DFT results

orthorhombic indium gallium aluminum antimonide InGa₂AlSb₄ [No. 25] by DFT-PBEsol -> unit cell volume 241.0 Å³, number of atoms in the cell 8
CuAu-ordered Ga2SbAs [P-4m2] by RPBE+SOC -> unit cell volume (4 atoms) 110.8 Å³
monoclinic Si₂GeAl [No. 8] by DFT-PBEsol -> unit cell volume (8 atoms) 133.0 Å³, volume per atom 16.62 Å³
rocksalt scandium phosphide [No. 225] by DFT-r2SCAN -> unit cell volume (8 atoms) 150.9 Å³, volume per atom 18.87 Å³
trigonal barium lead fluoride BaPb₂F₆ [No. 164] by DFT-r2SCAN -> unit cell volume 163.1 Å³, number of atoms in the cell 9
orthorhombic germanium diselenide [No. 43] by HSEsol -> unit cell volume 2107 Å³, number of formula units Z 24
hexagonal CaHfCu₄Al₂ intermetallic [No. 187] by DFT-PBEsol -> unit cell volume (Z = 1) 129.1 Å³
monoclinic WPt₂Ni₂ intermetallic [No. 12] by DFT-r2SCAN -> unit cell volume 134.4 Å³, number of atoms in the cell 10
rhombohedral InGa₄P₂As₃ [No. 160] by DFT-HSE06 -> unit cell volume (hexagonal axes) 688.8 Å³, number of formula units Z 3
ZrCu2Ga [Fm-3m] by rMS-RPBEl -> unit cell volume 237.7 Å³, number of atoms in the cell 16
monoclinic Ba₂Au₆AgZn intermetallic [No. 12] by DFT (LDA) -> unit cell volume 477.3 Å³, number of atoms in the cell 20, volume per atom 23.87 Å³
Ru3Rh5 [Pmm2] by MACE-MPA-0 (machine-learned potential) -> unit cell volume 111.5 Å³, number of formula units Z 1, volume per atom 13.94 Å³
orthorhombic Na₂Pd₃ intermetallic [No. 71] by BEEF-vdW -> unit cell volume (Z = 2) 215.5 Å³, volume per atom 21.55 Å³
La2AuGe3Si3 [Amm2] by revPBE -> unit cell volume (Z = 2) 405.7 Å³, volume per atom 22.54 Å³
TiAgIn [P63/mmc] by r2SCAN+rVV10 -> unit cell volume (Z = 2) 110.1 Å³, volume per atom 18.35 Å³
orthorhombic TiVMo intermetallic [No. 74] by DFT-r2SCAN -> unit cell volume 188.4 Å³, number of atoms in the cell 12
cubic Sc₃Bi intermetallic [No. 221] by DFT-r2SCAN -> unit cell volume 95.72 Å³, number of atoms in the cell 4, volume per atom 23.93 Å³
orthorhombic barium strontium iron oxide BaSr₃FeO₅ [No. 63] by r2SCAN+U -> unit cell volume (Z = 4) 692.0 Å³, volume per atom 17.30 Å³
sulvanite copper niobium sulfide by DFT (LDA) -> unit cell volume (8 atoms) 153.2 Å³, volume per atom 19.14 Å³
tetragonal tin sulfide Sn₄S₅ [No. 87] by DFT-r2SCAN -> unit cell volume (Z = 2) 440.3 Å³
monoclinic rubidium fluorosulfite [No. 11] by r2SCAN+rVV10 -> unit cell volume 183.7 Å³, number of atoms in the cell 10
Sn5S6 [C2/m] by DFT-HSE06 -> unit cell volume 590.3 Å³, number of atoms in the cell 22
tetragonal Sn₂GeC [No. 115] by DFT-PBEsol -> unit cell volume 86.48 Å³, number of formula units Z 1, volume per atom 21.62 Å³
HfZr2Nb2N5 [I4mm] by SevenNet-l3i5 (machine-learned potential) -> unit cell volume 233.2 Å³, number of formula units Z 2